{"compound": "Mg6RhAg", "space_group": "C2/m", "system": "point defect Au_Mg (13-fold site), 1 in 24", "method": "r2SCAN", "mean density of states in a window of roughly ±0.4 eV centred on EF [states/eV per atom]": 0.337}
{"compound": "LaAgOTe", "space_group": "P4/nmm", "system": "Te vacancy", "method": "r2SCAN with HSE06 band edges", "PL FWHM (300 K, hole capture, initial charge -1) [eV]": 0.32}
{"compound": "Ba2MgIn4Al3", "space_group": "P-4m2", "method": "r2SCAN", "G-modulus [GPa]": 30.8, "Young modulus [GPa]": 75.3, "Poisson ratio (ν)": 0.22, "ρ [g/cm³]": 5.13, "bulk modulus [GPa]": 45.2, "universal anisotropy factor AU": 0.14}
{"compound": "orthorhombic lanthanum indate", "space_group": "Pnma", "method": "HSE06", "calculated lowest direct bandgap [eV]": 4.39}